Na3AsS3 [P2_13, cubic] by r²SCAN (remark: signs depend on the cell's orientation) → purely electronic Pockels coefficient r41 -0.10 pm/V
SnCuY3S7 [P6_3, hexagonal] by r²SCAN (remark: signs depend on the cell's orientation) → purely electronic Pockels coefficient r33 -0.41 pm/V, purely electronic Pockels coefficient r51 -0.24 pm/V, purely electronic Pockels coefficient r13 -0.24 pm/V, purely electronic Pockels coefficient r41 0.00 pm/V
Li2PO2N [Cmc2_1, orthorhombic] by r²SCAN (remark: signs depend on the cell's orientation) → purely electronic Pockels coefficient r23 0.34 pm/V, purely electronic Pockels coefficient r42 0.31 pm/V, purely electronic Pockels coefficient r13 0.19 pm/V, purely electronic Pockels coefficient r51 0.17 pm/V
Ca3C3Se [P-6m2, hexagonal] by r²SCAN (remark: signs depend on the cell's orientation) → purely electronic Pockels coefficient r22 1.21 pm/V
Mo2Se3S [P3m1, trigonal] by r²SCAN and r²SCAN+rVV10 (remark: signs depend on the cell's orientation) → purely electronic Pockels coefficient r33 2.30 pm/V, purely electronic Pockels coefficient r22 0.08 pm/V, purely electronic Pockels coefficient r51 0.05 pm/V, purely electronic Pockels coefficient r13 0.02 pm/V
VCu3Se4 [P-43m, cubic] by r²SCAN (remark: signs depend on the cell's orientation) → purely electronic Pockels coefficient r41 0.42 pm/V
ScLuO3 [P6_3cm, hexagonal] by r²SCAN (remark: signs depend on the cell's orientation) → purely electronic Pockels coefficient r33 -0.25 pm/V, purely electronic Pockels coefficient r13 0.12 pm/V, purely electronic Pockels coefficient r51 0.11 pm/V
BeZnTe2 [R3m, rhombohedral] by r²SCAN and r²SCAN+rVV10 (remark: signs depend on the cell's orientation) → purely electronic Pockels coefficient r33 -2.16 pm/V, purely electronic Pockels coefficient r22 1.45 pm/V, purely electronic Pockels coefficient r51 0.95 pm/V, purely electronic Pockels coefficient r13 0.97 pm/V